Computed values

compound  symmetry  system  experimental value  functional  remark  specific surface energy [J/m²]
orthorhombic Rb5TlSe4(121) surface  Pmmn  -  -  r²SCAN+rVV10  -  0.3
URuSb2  P4/nmm  (101) surface, ending in Sb over RuSb  -  r2SCAN  -  1.0
orthorhombic HoCo2In(100) surface  Pmma  terminated by half a plane of Co over HoCoIn  -  r2SCAN  -  1.5
tetragonal ordered Cd0.5Zn0.5Se(101) surface  I-42d  terminated by half a plane of Se over Zn  -  r²SCAN+rVV10  -  0.8
orthorhombic ordered Ga0.25Al0.75N(110) surface  Pmn21  terminated by GaN over AlN  -  r2SCAN  -  2.4
monoclinic InF2(111) surface  C2/c  terminated by F over F  -  r2SCAN  -  0.4
rhombohedral Ca4RuO6(10-10) surface  R-3c  -  -  r2SCAN  -  1.2
rhombohedral CaZr2Ge2O6(BO3)2(0001) surface  R-3  -  -  r2SCAN  may be polar  2.5
trigonal HfNb2VN4(11-20) surface  P3m1  d_slab = 5.9 Å  -  r2SCAN  -  2.4
Na3Mg3Sc3TeSe8  Cm  (001) surface  -  r2SCAN  -  0.5
PdSbSe  P213  (110) surface, ending in Se over Pd2SbSe  -  r2SCAN  -  0.8
rhombohedral ordered Ga0.2Al0.8Sb(11-23) surface  R3m  -  -  r2SCAN  -  0.7
hexagonal Ta5CN4(10-13) surface  P-6m2  -  -  r2SCAN  -  3.0
monoclinic RbAlI3(10-3) surface  P21/c  -  -  r²SCAN+rVV10  -  0.2
hexagonal chromium dinitride(10-11) surface  P63/mmc  without spin polarization  -  r2SCAN  -  2.7
CaO  P63/mmc  (10-10) surface  CaO (Fm-3m): mean surface energy = 1.31 J/m² (heat of solution)  r2SCAN  -  1.1
tetragonal Tl9BiTe6(310) surface  I4/m  -  -  r²SCAN+rVV10  -  0.4
MgInBr3  Pnma  (010) surface, 5.9 Å film  -  HSE06  -  0.1
orthorhombic MgLa2(100) surface  Cmcm  d_slab = 5.7 Å  -  r²SCAN+D4  -  0.9
CaCu2Al  R-3m  (10-10) surface, 12.1 Å film  -  r2SCAN  -  1.4
SnNb2(CP3O12)(PO4)3  R3  (10-10) surface  -  r2SCAN  may be polar  1.0
orthorhombic monochlorogermane(203) surface  Cmc21  -  -  r²SCAN+rVV10  -  0.2
tetragonal Nb4MoGe3(101) surface  I4/mcm  d_slab = 9.0 Å  -  r2SCAN  -  2.0
monoclinic Ga2AlAsSe3(201) surface  Cm  -  -  r2SCAN  may be polar  0.5
monoclinic MgBi2O4(010) surface  C2/m  d_slab = 8.4 Å  -  PBEsol  -  0.9
orthorhombic rubidium orthophosphate(100) surface  Pnma  terminated by O over 2 Rb  -  r2SCAN  -  0.5
trigonal Pr3Nd2N4(01-14) surface  P-3m1  -  -  r2SCAN  -  0.8
tetragonal V3Mo4(100) surface  I4/mmm  d_slab = 7.6 Å  -  r2SCAN  -  3.3
tetragonal Nb2Mo(001) surface  I4/mmm  d_slab = 19.4 Å  -  r2SCAN  -  2.7
cubic Zn4P6N12Te(110) surface  I-43m  terminated by half a plane of P over 2 N  -  r2SCAN  -  2.9
monoclinic ordered AuIn0.5Ga0.5(10-1) surface  P21/m  terminated by half a plane of Ga over Au  -  r2SCAN  -  0.8
Cd2ZnO3  Imm2  (100) surface, ending in Cd2ZnO3 over Cd2ZnO3  -  r2SCAN  -  0.9